Computed values

We ran RPA@r2SCAN on rhombohedral Pt [R-3m] and found that its energy relative to the fcc structure is 92.47 meV/atom.